Within r2SCAN, SmB2C2 [P4/mbm, tetragonal] is found to have an absorption cross section per unit volume of a small sphere in water from 400 to 700 nm of 22 μm²/μm³ and an absorption cross section per unit volume of a small sphere in water from 700 to 1350 nm of 17 μm²/μm³. Within rev-vdW-DF2, CO2 [P42/mnm, tetragonal] is found to have a calculated minimum direct energy gap of 6.811 eV.